DFT results

Formula, Space group, Method, Result
Ti4BN3, Pm-3m, DFT-r2SCAN, lowest zone-center optical phonon frequency (negative if imaginary) 265.9 1/cm; mean linear expansion coefficient α at room temperature 6.798 ×10⁻⁶ K⁻¹; heat-capacity-weighted average of the mode Grüneisen parameters at room temperature 1.780; isobaric heat capacity at room temperature 146.24 J/(mol K); standard entropy at 298.15 K 111.92 J/(mol K)
Al2(CN2)3, R-3c, DFT-r2SCAN, isochoric molar heat capacity at 50 K 10 J/(mol K); isochoric molar heat capacity at 100 K 45 J/(mol K); isochoric molar heat capacity at 200 K 118 J/(mol K); isochoric molar heat capacity at 298 K 161 J/(mol K); isochoric molar heat capacity at 600 K 219 J/(mol K); isochoric molar heat capacity at 1000 K 246 J/(mol K)
ScTi5Co6, Immm, DFT-r2SCAN, ΔE_hull 12 meV/atom; E_coh 5.04 eV/atom; density of states at the Fermi energy 0.50 per eV per atom; band-structure Sommerfeld coefficient γ_band 14.3 mJ/(mol K²); theoretical density 6.44 g/cc
AlVMoO6, P42nm, r²SCAN+U, phonon contribution to the entropy (T = 50 K) 4.5 J/(mol K); phonon contribution to the entropy (T = 100 K) 23.4 J/(mol K); phonon contribution to the entropy (T = 200 K) 79.2 J/(mol K); phonon contribution to the entropy (T = 298 K) 135.0 J/(mol K); phonon contribution to the entropy (T = 600 K) 264.6 J/(mol K); phonon contribution to the entropy (T = 1000 K) 372.6 J/(mol K)